First-principles data

ZrNb3C4 [Pm-3m] by DFT-PBEsol → cell volume V 91.10 Å³, number of atoms in the cell 8, volume per atom 11.39 Å³